1. Au4Si2TeSe5 (Cm, monoclinic): r²SCAN unit cell volume (24 atoms) 642.6 Å³, volume per atom 26.78 Å³
2. Mg2Hg4Se5S (Cm, monoclinic): r²SCAN unit cell volume (Z = 2) 665.7 Å³, volume per atom 27.74 Å³
3. SrSiO3 (R-3m, rhombohedral): HSE volume of the conventional unit cell (hexagonal axes, 45 atoms) 480.6 Å³
4. Fe3N (P6_322, hexagonal): MACE-MPA-0 (machine-learned potential) unit cell volume (8 atoms) 81.86 Å³
5. Nb2PSe10 (P21212): r2SCAN+rVV10 unit-cell volume (52 atoms) 1478 Å³
6. Hf2PdSb3 (P-4m2, tetragonal): TPSS unit-cell volume 131.7 Å³, number of atoms in the cell 6
7. CdIn4Sb4Se (R3m): r2SCAN+rVV10 unit-cell volume (hexagonal axes) 1006 Å³, number of atoms in the cell 30
8. AgSbSeS (R3m, rhombohedral): PET-OMAD-S (machine-learned potential) unit-cell volume (hexagonal axes, Z = 3) 257.6 Å³
9. Ba4GeTeI2 (P2/m, monoclinic): SG4 unit-cell volume (Z = 1) 338.3 Å³, volume per atom 42.29 Å³
10. Y2CoN2 (I4/mmm): GGA-PBEsol unit cell volume 139.4 Å³, number of formula units Z 2, volume per atom 13.94 Å³
11. MgGa2S2Te2 (C2, monoclinic): GGA-PBEsol unit cell volume (14 atoms) 370.5 Å³, volume per atom 26.46 Å³
12. MgTiPt4Zn2 (P4/mmm, tetragonal): r²SCAN unit cell volume 118.6 Å³, number of formula units Z 1, volume per atom 14.83 Å³
13. TaCu2 (I4/mmm, tetragonal): GGA-PBEsol unit cell volume 80.93 Å³, number of formula units Z 2, volume per atom 13.49 Å³
14. MgAl2As2 (R-3m, rhombohedral): GGA-PBE unit-cell volume (hexagonal axes, Z = 3) 328.7 Å³, volume per atom 21.92 Å³
15. SiI3F5 (Cm, monoclinic): r2SCAN+D4 unit cell volume 463.3 Å³, number of atoms in the cell 18
16. H4NiO2Br2 (C2/m, monoclinic): r²SCAN unit-cell volume (18 atoms) 242.4 Å³
17. ZrSiO4 (I41/amd): RPBE volume of the unit cell 273.0 Å³, number of atoms in the cell 24
18. Sc39N34 (P-3m1, trigonal): r²SCAN unit cell volume (Z = 1) 898.6 Å³, volume per atom 12.31 Å³
19. CrB-type BaPb: PET-OMAD-S (machine-learned potential) unit cell volume (Z = 4) 321.3 Å³
20. ZrCo3Ge3 (R-3m, rhombohedral): r²SCAN volume of the unit cell (hexagonal axes, 84 atoms) 1157 Å³
21. LaLuBi2 (P4/mmm, tetragonal): r²SCAN unit cell volume 134.3 Å³, number of formula units Z 1
22. Y3Sc2In2N7 (I4/mmm, tetragonal): r2SCAN+D3(BJ) unit cell volume (28 atoms) 366.9 Å³
23. Ni9InSb2 (P-3m1, trigonal): HSE unit-cell volume (12 atoms) 149.6 Å³
24. VSn (R-3m, rhombohedral): r²SCAN volume of the conventional unit cell (hexagonal axes, Z = 3) 107.4 Å³
25. HoBi2O4Cl (P4/mmm, tetragonal): GGA-PBEsol conventional cell volume (Z = 1) 130.3 Å³
26. ordered Zn0.5Cd0.5Te (P-4m2, tetragonal): MACE-MPA-0+D3(BJ) (machine-learned potential) unit cell volume (4 atoms) 126.9 Å³
27. Ti2CuAl3 (P-6m2): r²SCAN unit-cell volume 91.14 Å³, number of formula units Z 1, volume per atom 15.19 Å³
28. Cd2GeSiP4 (I-4, tetragonal): r²SCAN unit-cell volume 349.4 Å³, number of atoms in the cell 16, volume per atom 21.84 Å³
29. Pr4Ni13B4 (Cmmm, orthorhombic): GGA-PBE unit cell volume 593.5 Å³, number of atoms in the cell 42
30. Sr3Au4Zn2Al2 (P-3m1, trigonal): r²SCAN volume of the unit cell (11 atoms) 271.1 Å³
31. SnZn4S5 (I-4m2): PET-MAD-S 1.6 (machine-learned potential) conventional cell volume (Z = 2) 436.0 Å³
32. LuAlH4F2 (I4/mmm, tetragonal): GGA-PBEsol unit cell volume (Z = 2) 222.0 Å³